First-principles data

## SnCdAg₂Se₄ (I4̄, tetragonal), temperature: 300, bands: hse06, carriers: holes, doping: 19
AMSET without the carriers' screening of phonons (r2SCAN's bands fitted to HSE06's, with spin-orbit coupling) results
AMSET-calculated hole mobility μ_h at 300 K: 47 cm²/(V s)
μ_h (AMSET, 300 K, second-best axis): 38 cm²/(V s)
relative contribution of polar optical phonons to hole scattering in the pure crystal at 300 K: 91 %
hole POP scattering rate at 300 K (undoped crystal): 51.4 per ps
AMSET-calculated mobility at 300 K for a hole concentration of 10¹⁹ cm⁻³: 31 cm²/(V s)
AMSET electrical conductivity at 300 K for a hole concentration of 10¹⁹ cm⁻³: 50 S/cm